A sheet of Pt2S3Se [C2/m] (2 layers) was studied in r²SCAN+D3(BJ), where its cleavage energy equals 0.38 J/m².
Within r²SCAN+D3(BJ), a sheet of PtNbS₂Se₂ [Pm] (3L) is found to have a cleavage energy of 0.49 J/m².
A sheet of SnGeSSe [P21/m] (2 layers) was studied in r²SCAN+rVV10 (remark: doubtful), where its cleavage energy equals 0.43 J/m².
Within PET-MAD-S 1.6+D3(BJ) (machine-learned potential), a sheet of Bi2Sb2S3Te3 [P2/m] (3 layers) is found to have a cleavage energy of 0.30 J/m².
Within r²SCAN+D4, a sheet of indium gallium sulfide InGaS₂ [P6₃mc] (number of layers: 1) is found to have a cleavage energy of 0.23 J/m².
Within r²SCAN+D3(BJ), a sheet of Sb₂SSe₂ [R3̄m] (2L) is found to have a cleavage energy of 0.33 J/m².
A sheet of zirconium tin selenide ZrSnSe₄ [Imm2] (number of layers: 1) was studied in rVV10, where its cleavage energy equals 0.39 J/m².
A sheet of thallium zirconium bromide Tl₂ZrBr₆ [R3̄] (number of layers: 1) was studied in rVV10, where its cleavage energy equals 0.30 J/m².
A sheet of CaS₂C₂O₆F₆ [R3̄] (number of layers: 1) was studied in r²SCAN+D3(BJ), where its cleavage energy equals 0.10 J/m².
Within rVV10, a sheet of BiSnSbTe₄ [P2/m] (2L) is found to have a cleavage energy of 0.41 J/m².
Within HSE06+D3, a sheet of lead cadmium iodide Pb₂CdI₆ [P3̄1m] (2L) is found to have a cleavage energy of 0.12 J/m².
A sheet of AlPSiS [P3m1] (3L) was studied in PET-OMat-S+D3(BJ) (machine-learned potential), where its cleavage energy equals 0.34 J/m².
A sheet of ZnAs₂F₁₂ [P1̄] (2L) was studied in rVV10, where its cleavage energy equals 0.24 J/m².
A sheet of Hf₂SiAsTe₂ [P4̄m2] (2L) was studied in LDA (remark: doubtful), where its cleavage energy equals 0.24 J/m².
Within r²SCAN+D3(BJ)-ATM, a sheet of ZrPtSSe3 [Pm] (3 layers) is found to have a cleavage energy of 0.33 J/m².
A sheet of Sn3S4Se2 [C2/m] (2 layers) was studied in r²SCAN+D3(BJ), where its cleavage energy equals 0.29 J/m².
Within rVV10, a sheet of In₂Sb₂Se₃Te₃ [P1] (2L) is found to have a cleavage energy of 0.45 J/m².
Within rVV10, a sheet of niobium telluride Nb₂Te [P4/nmm] (2L) is found to have a cleavage energy of 0.57 J/m².
A sheet of Sb₄S₃Te₃ [P2/m] (number of layers: 1) was studied in rVV10, where its cleavage energy equals 0.42 J/m².
Within rVV10, a sheet of NbW2MoS8 [Pm] (2 layers) is found to have a cleavage energy of 0.52 J/m².
A sheet of SrHI [P4/nmm] (1 layer) was studied in HSE06+D3, where its cleavage energy equals 0.17 J/m².
A sheet of PdSe6I2 [P-1] (4 layers) was studied in r²SCAN+D3(BJ)-ATM, where its cleavage energy equals 0.32 J/m².
A sheet of Hf2Sn3Se10 [C2/m] (1 layer) was studied in rVV10, where its cleavage energy equals 0.37 J/m².
Within r²SCAN+rVV10, a sheet of CdMn2Br6 [P-31m] (1 layer) is found to have a cleavage energy of 0.20 J/m².